{"compound": "In4Sb3As", "space_group": "P-43m", "method": "PBE+D3(BJ)", "ΔE_mix vs. F-43m InAs and F-43m InSb [meV/atom]": 14.88}